formula  space group  functional  K0 [GPa]
V2MoRh9 intermetallic  R3m  r²SCAN  284